Crystal  Space group  Functional  Remark  Result
ordered Mg0.25Hg0.25Cd0.5S  Cm, No. 8  GGA-PBEsol  doubtful: it relaxed to a cell whose proportions differ from the given one's by over 8%  unit cell volume 389.1 Å³; number of atoms in the cell 16
NbV3O8  Cm  r2SCAN+U  -  unit cell volume 292.3 Å³; number of formula units Z 2